## Bi2LuO4I in P4/mmm, tetragonal, hole transport
r²SCAN + spin-orbit coupling results
Seebeck coefficient at 300 K and a carrier concentration of 1e+18 cm⁻³: 611 uV/K
Seebeck coefficient at 300 K and a carrier concentration of 1e+19 cm⁻³: 413 uV/K
Seebeck coefficient at 300 K and a carrier concentration of 1e+20 cm⁻³: 216 uV/K
Seebeck coefficient at 300 K and a carrier concentration of 1e+21 cm⁻³: 52 uV/K

## molybdenum(VI) oxide in Pc, monoclinic, hole transport
r²SCAN + spin-orbit coupling results
Seebeck coefficient at 300 K and a carrier concentration of 1e+18 cm⁻³: 715 uV/K
Seebeck coefficient at 300 K and a carrier concentration of 1e+19 cm⁻³: 518 uV/K
Seebeck coefficient at 300 K and a carrier concentration of 1e+20 cm⁻³: 329 uV/K
Seebeck coefficient at 300 K and a carrier concentration of 1e+21 cm⁻³: 173 uV/K

## Ag3PSe4 in Pmn21, electrons
HSE06 + spin-orbit coupling results
Seebeck coefficient at 300 K and a carrier concentration of 1e+18 cm⁻³: -282 uV/K
Seebeck coefficient at 300 K and a carrier concentration of 1e+19 cm⁻³: -114 uV/K
Seebeck coefficient at 300 K and a carrier concentration of 1e+20 cm⁻³: -33 uV/K

## wurtzite-stannite ZnAg2GeS4, conduction electrons
r²SCAN + spin-orbit coupling results
Seebeck coefficient at 300 K and a carrier concentration of 1e+18 cm⁻³: -285 uV/K
Seebeck coefficient at 300 K and a carrier concentration of 1e+19 cm⁻³: -116 uV/K
Seebeck coefficient at 300 K and a carrier concentration of 1e+20 cm⁻³: -32 uV/K

## hexagonal hafnium diboride, conduction electrons
HSE06 + spin-orbit coupling results
Seebeck coefficient at 300 K and a carrier concentration of 1e+18 cm⁻³: -10 uV/K
Seebeck coefficient at 300 K and a carrier concentration of 1e+19 cm⁻³: -10 uV/K
Seebeck coefficient at 300 K and a carrier concentration of 1e+20 cm⁻³: -10 uV/K
Seebeck coefficient at 300 K and a carrier concentration of 1e+21 cm⁻³: -8 uV/K

## nitratine (sodium nitrate) in R-3c, rhombohedral, conduction electrons
HSE06 + spin-orbit coupling results
Seebeck coefficient at 300 K and a carrier concentration of 1e+18 cm⁻³: -623 uV/K
Seebeck coefficient at 300 K and a carrier concentration of 1e+19 cm⁻³: -425 uV/K
Seebeck coefficient at 300 K and a carrier concentration of 1e+20 cm⁻³: -232 uV/K
Seebeck coefficient at 300 K and a carrier concentration of 1e+21 cm⁻³: -73 uV/K

## CdInSbTe in R3m, holes
r²SCAN + spin-orbit coupling results
remark: The undoped crystal's own electrons and holes change the coefficient by 10 μV/K or more up to 10¹⁸ per cm³ at 600 K and up to 10¹⁹ at 900 K, and the second set's often at heavier doping and lower temperature too. Those values, of which some even have their sign reversed, hang on the gap, and on giving electrons and holes the same relaxation time. r2SCAN usually makes a gap too narrow. HSE06 gives these bands a gap of 0.55 eV
Seebeck coefficient at 300 K and a carrier concentration of 1e+18 cm⁻³: 333 uV/K
Seebeck coefficient at 300 K and a carrier concentration of 1e+19 cm⁻³: 175 uV/K
Seebeck coefficient at 300 K and a carrier concentration of 1e+20 cm⁻³: 82 uV/K
Seebeck coefficient at 300 K and a carrier concentration of 1e+21 cm⁻³: 24 uV/K

## HoB4 in P4/mbm, electrons
r²SCAN + spin-orbit coupling results
remark: The undoped crystal's own electrons and holes change the coefficient by 10 μV/K or more up to 10²¹ per cm³ at 300 K, up to 10²¹ at 600 K and up to 10²¹ at 900 K, and the second set's often at heavier doping and lower temperature too. Those values, of which some even have their sign reversed, hang on the overlap, and on giving electrons and holes the same relaxation time. r2SCAN can close a real gap
Seebeck coefficient at 300 K and a carrier concentration of 1e+18 cm⁻³: 2 uV/K
Seebeck coefficient at 300 K and a carrier concentration of 1e+19 cm⁻³: 2 uV/K
Seebeck coefficient at 300 K and a carrier concentration of 1e+20 cm⁻³: 2 uV/K
Seebeck coefficient at 300 K and a carrier concentration of 1e+21 cm⁻³: -3 uV/K

## AuLaBaTe3 in Cmcm, orthorhombic, conduction electrons
HSE06 + spin-orbit coupling results
Seebeck coefficient at 300 K and a carrier concentration of 1e+18 cm⁻³: -480 uV/K
Seebeck coefficient at 300 K and a carrier concentration of 1e+19 cm⁻³: -284 uV/K
Seebeck coefficient at 300 K and a carrier concentration of 1e+20 cm⁻³: -108 uV/K
Seebeck coefficient at 300 K and a carrier concentration of 1e+21 cm⁻³: -32 uV/K

## 8H-ZnS in P63mc, electrons
r²SCAN + spin-orbit coupling results
Seebeck coefficient at 300 K and a carrier concentration of 1e+18 cm⁻³: -282 uV/K

## ScCuS2 in P3m1, trigonal, conduction electrons
r²SCAN + spin-orbit coupling results
remark: The undoped crystal's own electrons and holes change the coefficient by 10 μV/K or more up to 10¹⁸ per cm³ at 900 K, and the second set's often at heavier doping and lower temperature too. Those values hang on the gap, and on giving electrons and holes the same relaxation time. r2SCAN usually makes a gap too narrow. HSE06 gives these bands a gap of 1.89 eV
Seebeck coefficient at 300 K and a carrier concentration of 1e+18 cm⁻³: -594 uV/K
Seebeck coefficient at 300 K and a carrier concentration of 1e+19 cm⁻³: -396 uV/K
Seebeck coefficient at 300 K and a carrier concentration of 1e+20 cm⁻³: -206 uV/K
Seebeck coefficient at 300 K and a carrier concentration of 1e+21 cm⁻³: -69 uV/K

## Al3Na7O8 in P-1, triclinic, conduction electrons
HSE06 + spin-orbit coupling results
Seebeck coefficient at 300 K and a carrier concentration of 1e+18 cm⁻³: -387 uV/K
Seebeck coefficient at 300 K and a carrier concentration of 1e+19 cm⁻³: -198 uV/K
Seebeck coefficient at 300 K and a carrier concentration of 1e+20 cm⁻³: -61 uV/K

## Li3BP2O8 in P-1, triclinic, hole transport
HSE06 + spin-orbit coupling results
remark: The holes are so heavy that they may hop rather than move in bands, which the calculation assumes
Seebeck coefficient at 300 K and a carrier concentration of 1e+18 cm⁻³: 748 uV/K
Seebeck coefficient at 300 K and a carrier concentration of 1e+19 cm⁻³: 549 uV/K
Seebeck coefficient at 300 K and a carrier concentration of 1e+20 cm⁻³: 351 uV/K
Seebeck coefficient at 300 K and a carrier concentration of 1e+21 cm⁻³: 158 uV/K

## Ba2LaAg5S6 in C2/m, electrons
r²SCAN + spin-orbit coupling results
Seebeck coefficient at 300 K and a carrier concentration of 1e+18 cm⁻³: -474 uV/K
Seebeck coefficient at 300 K and a carrier concentration of 1e+19 cm⁻³: -280 uV/K
Seebeck coefficient at 300 K and a carrier concentration of 1e+20 cm⁻³: -110 uV/K

## ZnCu2SiTe3S in Cm, monoclinic, hole transport
r²SCAN + spin-orbit coupling results
remark: The undoped crystal's own electrons and holes change the coefficient by 10 μV/K or more up to 10¹⁸ per cm³ at 600 K and up to 10¹⁹ at 900 K, and the second set's often at heavier doping and lower temperature too. Those values, of which some even have their sign reversed, hang on the gap, and on giving electrons and holes the same relaxation time. r2SCAN usually makes a gap too narrow. HSE06 gives these bands a gap of 1.02 eV
Seebeck coefficient at 300 K and a carrier concentration of 1e+18 cm⁻³: 403 uV/K
Seebeck coefficient at 300 K and a carrier concentration of 1e+19 cm⁻³: 220 uV/K
Seebeck coefficient at 300 K and a carrier concentration of 1e+20 cm⁻³: 98 uV/K
Seebeck coefficient at 300 K and a carrier concentration of 1e+21 cm⁻³: 61 uV/K

## ordered Cd0.5Zn0.5Se in Cm, monoclinic, hole transport
r²SCAN + spin-orbit coupling results
Seebeck coefficient at 300 K and a carrier concentration of 1e+18 cm⁻³: 471 uV/K
Seebeck coefficient at 300 K and a carrier concentration of 1e+19 cm⁻³: 284 uV/K
Seebeck coefficient at 300 K and a carrier concentration of 1e+20 cm⁻³: 135 uV/K
Seebeck coefficient at 300 K and a carrier concentration of 1e+21 cm⁻³: 47 uV/K

## lutetium oxybromide in P4/nmm, tetragonal, hole transport
HSE06 + spin-orbit coupling results
Seebeck coefficient at 300 K and a carrier concentration of 1e+18 cm⁻³: 558 uV/K
Seebeck coefficient at 300 K and a carrier concentration of 1e+19 cm⁻³: 364 uV/K
Seebeck coefficient at 300 K and a carrier concentration of 1e+20 cm⁻³: 191 uV/K
Seebeck coefficient at 300 K and a carrier concentration of 1e+21 cm⁻³: 73 uV/K

## CuSmP2 in I4/mmm, tetragonal, conduction electrons
r²SCAN + spin-orbit coupling results
remark: The undoped crystal's own electrons and holes change the coefficient by 10 μV/K or more up to 10²¹ per cm³ at 300 K, up to 10²¹ at 600 K and up to 10²¹ at 900 K, and the second set's often at heavier doping and lower temperature too. Those values, of which some even have their sign reversed, hang on the overlap, and on giving electrons and holes the same relaxation time. r2SCAN can close a real gap. In the DFT code and without spin-orbit coupling, HSE06 gives these bands no gap
Seebeck coefficient at 300 K and a carrier concentration of 1e+18 cm⁻³: -1 uV/K
Seebeck coefficient at 300 K and a carrier concentration of 1e+19 cm⁻³: -1 uV/K
Seebeck coefficient at 300 K and a carrier concentration of 1e+20 cm⁻³: 0 uV/K
Seebeck coefficient at 300 K and a carrier concentration of 1e+21 cm⁻³: 2 uV/K

## ordered Cd0.75Zn0.25Te in I-42m, tetragonal, hole transport
HSE06 + spin-orbit coupling results
Seebeck coefficient at 300 K and a carrier concentration of 1e+18 cm⁻³: 463 uV/K
Seebeck coefficient at 300 K and a carrier concentration of 1e+19 cm⁻³: 269 uV/K
Seebeck coefficient at 300 K and a carrier concentration of 1e+20 cm⁻³: 105 uV/K
Seebeck coefficient at 300 K and a carrier concentration of 1e+21 cm⁻³: 29 uV/K

## Li5NBr2 in Immm, orthorhombic, hole transport
HSE06 + spin-orbit coupling results
remark: The holes are so heavy that they may hop rather than move in bands, which the calculation assumes
Seebeck coefficient at 300 K and a carrier concentration of 1e+18 cm⁻³: 815 uV/K
Seebeck coefficient at 300 K and a carrier concentration of 1e+19 cm⁻³: 617 uV/K
Seebeck coefficient at 300 K and a carrier concentration of 1e+20 cm⁻³: 418 uV/K
Seebeck coefficient at 300 K and a carrier concentration of 1e+21 cm⁻³: 219 uV/K

## Y4Te3Se2S2 in C2/m, monoclinic, conduction electrons
r²SCAN + spin-orbit coupling results
Seebeck coefficient at 300 K and a carrier concentration of 1e+18 cm⁻³: -509 uV/K
Seebeck coefficient at 300 K and a carrier concentration of 1e+19 cm⁻³: -315 uV/K
Seebeck coefficient at 300 K and a carrier concentration of 1e+20 cm⁻³: -160 uV/K
Seebeck coefficient at 300 K and a carrier concentration of 1e+21 cm⁻³: -70 uV/K

## NaSr3Be3(BO3)3F4 in R3m, holes
r²SCAN + spin-orbit coupling results
Seebeck coefficient at 300 K and a carrier concentration of 1e+18 cm⁻³: 594 uV/K
Seebeck coefficient at 300 K and a carrier concentration of 1e+19 cm⁻³: 397 uV/K
Seebeck coefficient at 300 K and a carrier concentration of 1e+20 cm⁻³: 212 uV/K
Seebeck coefficient at 300 K and a carrier concentration of 1e+21 cm⁻³: 81 uV/K

## cadmium sulphate in Cmcm, orthorhombic, hole transport
r²SCAN + spin-orbit coupling results
Seebeck coefficient at 300 K and a carrier concentration of 1e+18 cm⁻³: 584 uV/K
Seebeck coefficient at 300 K and a carrier concentration of 1e+19 cm⁻³: 388 uV/K
Seebeck coefficient at 300 K and a carrier concentration of 1e+20 cm⁻³: 207 uV/K
Seebeck coefficient at 300 K and a carrier concentration of 1e+21 cm⁻³: 99 uV/K

## ordered RuAs1.5P0.5 in Pm, monoclinic, hole transport
r²SCAN + spin-orbit coupling results
remark: The undoped crystal's own electrons and holes change the coefficient by 10 μV/K or more up to 10¹⁸ per cm³ at 600 K and up to 10²⁰ at 900 K, and the second set's often at heavier doping and lower temperature too. Those values hang on the gap, and on giving electrons and holes the same relaxation time. r2SCAN usually makes a gap too narrow. HSE06 gives these bands a gap of 0.84 eV
Seebeck coefficient at 300 K and a carrier concentration of 1e+18 cm⁻³: 435 uV/K
Seebeck coefficient at 300 K and a carrier concentration of 1e+19 cm⁻³: 251 uV/K
Seebeck coefficient at 300 K and a carrier concentration of 1e+20 cm⁻³: 132 uV/K
Seebeck coefficient at 300 K and a carrier concentration of 1e+21 cm⁻³: 70 uV/K